crystal	symmetry	case	method	result
Al3 As2 Sb1	P3m1, No. 156	at 4 GPa	DFT (r2SCAN)	minimum optical phonon frequency ω_min at the Γ point (imaginary modes negative) 36.47 cm-1; average lattice thermal conductivity at 300 K 30.21 W/m·K; κL (⊥ c, 300 K) 37.07 W/m·K; isotopically pure lattice thermal conductivity κ_pure at 300 K, averaged over x, y and z 30.44 W/m·K
CuAl	P6/mmm	on the lattice of NiAl	hybrid DFT (HSE06)	minimum optical phonon frequency ω_min at the Γ point (imaginary modes negative) 36.05 cm-1
Ba2Zn2Al	Immm	-	hybrid DFT (HSE06)	minimum optical phonon frequency ω_min at the Γ point (imaginary modes negative) 53.87 cm-1
Al3 La1 Sc2	P4/mmm, No. 123	-	DFT (PBEsol)	minimum optical phonon frequency ω_min at the Γ point (imaginary modes negative) 97.92 cm-1
Mn1 Pd8	I4/mmm, No. 139	-	DFT (PBEsol)	minimum optical phonon frequency ω_min at the Γ point (imaginary modes negative) 122.0 cm-1
HgZn3SeTe3	R3m	-	Stillinger-Weber (force field)	minimum optical phonon frequency ω_min at the Γ point (imaginary modes negative) 35.64 cm-1
B1 Be2 F2 Fr1 O3	R32, No. 155	+1% biaxial strain in the (0001) plane	DFT (r2SCAN)	minimum optical phonon frequency ω_min at the Γ point (imaginary modes negative) 64.86 cm-1; mean high-frequency relative permittivity 2.310; n_avg (long-wavelength limit, mean over directions) 1.520; linear birefringence (e-ray index minus o-ray index) -0.058
NbInPb	Cmcm	on the lattice of NbInSn	DFT (r2SCAN)	minimum optical phonon frequency ω_min at the Γ point (imaginary modes negative) 54.13 cm-1